## BiBrS [No. 186]
rev-vdW-DF2 results
unit cell volume: 179.2 Å³
number of formula units Z: 2

## SiSe [P21/c]
r2SCAN results
conventional cell volume: 205.3 Å³
number of formula units Z: 4

## spinel Li$_{2}$Mn$_{3}$NiO$_{8}$
r2SCAN+U results
unit-cell volume (56 atoms): 545.4 Å³
volume per atom: 9.740 Å³

## CoLa$_{2}$NiO$_{6}$ [No. 148]
r2SCAN results
cell volume V (hexagonal axes): 340.2 Å³
number of atoms in the cell: 30
volume per atom: 11.34 Å³

## BCdLiS$_{3}$ [No. 1]
r2SCAN results
conventional cell volume (6 atoms): 121.1 Å³

## AsBIn$_{6}$P$_{2}$Sb$_{4}$ [No. 8]
r2SCAN results
volume of the conventional unit cell: 799.7 Å³
number of atoms in the cell: 28

## LaBa3Ru2O9 [P63/mmc]
PBE results
volume of the conventional unit cell (Z = 2): 468.1 Å³

## LiTeOF5 [C2/m]
r2SCAN+D4 results
conventional cell volume: 389.4 Å³
number of formula units Z: 4
volume per atom: 12.17 Å³